Pb₄PtS₄Se (space group #166) by PBEsol (remark: doubtful) → DOS near E_F (about ±0.2 eV) 0.336 states/eV per atom
lead monotelluride (space group #194) by r²SCAN → theoretical energy band gap 0.38 eV; vs lab value: PbTe (phase not stated): band gap 0.31 eV (298 K, direct, at L point)
Ba5Re3O15Cl (space group P63cm), O vacancy, site 12d at 0.13 0.39 0.94 by r2SCAN with HSE06 band edges (remark: further charges may be stable) → E(2+/+) - E_VBM 2.22 eV, E_CBM - E(2+/+) 1.88 eV, E(+/0) - E_VBM 2.99 eV, E_CBM - E(+/0) 1.11 eV
BaSrMgGa (space group #216) by r²SCAN → Ba 5p electron count per atom (filled states) 6.0, barium 5p band centre (filled states only, Fermi level at zero) -13.80 eV, Ga 4s electron count per atom (filled states) 1.7, gallium 4s band centre (filled states only, Fermi level at zero) -5.46 eV, Ga 4p electron count per atom (filled states) 3.3, gallium 4p band centre (filled states only, Fermi level at zero) -0.83 eV
NaCl-type scandium(II) oxide by r²SCAN → theoretical energy band gap 0.00 eV
germanous oxide (space group #31) by r2SCAN+rVV10 → Ge–O nearest-neighbor distance 1.92 Å
CuAu₈ (space group #139) by r²SCAN → elastic modulus c11 188 GPa, elastic modulus c12 130 GPa, elastic modulus c13 147 GPa, elastic modulus c33 170 GPa, elastic modulus c44 28.7 GPa, elastic modulus c66 13.0 GPa
3R-molybdenum(IV) selenide (space group #160), -2% uniaxial strain along [0001] by PBEsol+DMFT → largest lasting magnetic moment of any d shell in the paramagnetic regime 0.000 μB, largest equal-time local magnetic moment of any d shell 1.748 μB